Calculated properties

Compound	Symmetry	Case	Functional	Remark	Electron band mass [m0]
cesium sodium ytterbium iodide (Cs2NaYbI6)	Fm-3m	-	mBEEF	doubtful	1.20
gadolinium nickel oxide (GdNi2O4)	C2/c	-	r2SCAN+U	-	11.00
SrZnOTe	P212121	-	r2SCAN	-	0.25
Mg2VO3	Immm	-	vdW-DF-C09	-	0.38
potassium lanthanum protactinium sulfide (K2La2PaS6)	C2/m	-	r2SCAN+rVV10	-	3.30
AgVSe2	Pbcm	-	r2SCAN	-	0.99
Ba3CaLa2Cu6O13	Cm	-	r2SCAN	-	1.20
C14H20O2	P-1	-	r2SCAN+rVV10	-	5.30
Ga4SiGeTe2	I-4	-	PBEsol	doubtful	0.04
yttrium bismuth gallium sulfide (Y2BiGaS6)	P21/m	-	r2SCAN+rVV10	-	0.73
copper tantalum niobium telluride (Cu6TaNbTe8)	P-4m2	-	r2SCAN+rVV10	-	1.10
Y(HCO2)3	R3m	-	r2SCAN	-	1.30
C4H20B4I2N2O6	P-1	at 3 GPa	HISS+SOC	doubtful	6.87
scandium gallium aluminum oxide (ScGaAl2O6)	R3m	-	PBEsol	-	0.43
Cs2GeP2	Ibam	-	r2SCAN+rVV10	-	0.98
lithium aluminum gallium selenide (Li2AlGaSe4)	I-4	-	LDA	-	0.24
Ca2Mn(AsO4)2·2H2O	P-1	-	r2SCAN+U	-	0.48
Sc2BaSi3O10	P21/m	-	r2SCAN	-	17.00
YPtF7	P21/c	-	r2SCAN	-	6.50
potassium vanadium sulfide (K2VS3)	P-1	-	r2SCAN+rVV10	-	3.40
MgSiO3	R3c	-	MVS	-	0.43
barium tungsten nitride (Ba3WN4)	Pnma	-	r2SCAN	-	1.60
barium neptunium hafnium oxide (Ba3NpHf2O9)	P-3m1	-	r2SCAN	-	41.00
rubidium potassium zinc antimonide (RbK3ZnSb2)	P63/mmc	-	r2SCAN+rVV10	-	0.24